Simulation summary

CsKCl₂F₂ (P4/mmm) / r²SCAN / static dielectric constant κ 11
Cs₂KOsO₆ (Fmm2) / HSE / calculated electronic band gap 2.7 eV